{"formula": "YO2", "sg": "P42/mnm", "xc": "PBEsol", "cell volume (6 atoms) [Å³]": 91.27}
{"formula": "TiFeIn5", "sg": "P4/mmm", "xc": "r2SCAN", "conventional cell volume (7 atoms) [Å³]": 145.5}
{"formula": "Cl₉K₂Ta₃", "sg": "C2/m", "xc": "r2SCAN+rVV10", "cell volume V [Å³]": 1383, "number of atoms in the cell": 56, "volume per atom [Å³]": 24.69}
{"formula": "beta-Zr", "xc": "PET-MAD-S 1.6 (machine-learned potential)", "unit cell volume [Å³]": 46.36, "number of atoms in the cell": 2}
{"formula": "B₂La₂N₂NiRh", "sg": "P4̄m2", "xc": "HISS+SOC", "volume of the unit cell (Z = 1) [Å³]": 106.1}
{"formula": "H₄I₃NSn", "sg": "R3", "xc": "MACE-MPA-0 (machine-learned potential)", "cell volume (hexagonal axes, 27 atoms) [Å³]": 766.0}
{"formula": "B₄NbS₂Ta₃", "sg": "P3m1", "xc": "r2SCAN+rVV10", "volume of the unit cell [Å³]": 132.3, "number of formula units Z": 1}
{"formula": "AlAs₄B₂Ga", "sg": "Amm2", "xc": "r2SCAN", "cell volume V [Å³]": 288.8, "number of formula units Z": 2}
{"formula": "IrPt₇", "sg": "Cmmm", "xc": "PBEsol", "conventional cell volume (16 atoms) [Å³]": 238.6}
{"formula": "H₇N₃O₂Sn₂", "sg": "P1̄", "xc": "SevenNet-l3i5+D3(BJ) (machine-learned potential)", "volume of the conventional unit cell (28 atoms) [Å³]": 311.5}
{"formula": "Be₂Se₃Zn", "sg": "Cc", "xc": "r2SCAN+rVV10", "unit cell volume [Å³]": 897.1, "number of formula units Z": 8}
{"formula": "ClFGe", "sg": "P2₁/c", "xc": "r2SCAN+rVV10", "cell volume V (12 atoms) [Å³]": 252.5}
{"formula": "NbO₅Ta", "sg": "P2₁/m", "xc": "PET-OMAD-S (machine-learned potential)", "volume of the unit cell (14 atoms) [Å³]": 193.7}
{"formula": "MoN₄W₃", "sg": "P3m1", "xc": "PET-OMat-S (machine-learned potential)", "cell volume V [Å³]": 95.22, "number of formula units Z": 1, "volume per atom [Å³]": 11.90}
{"formula": "AgHfS₄Sc", "sg": "Imma", "xc": "HSE06", "unit cell volume [Å³]": 614.0, "number of atoms in the cell": 28}
{"formula": "CaIrMg₄", "sg": "Pmma", "xc": "PBEsol", "volume of the conventional unit cell [Å³]": 272.9, "number of atoms in the cell": 12, "volume per atom [Å³]": 22.74}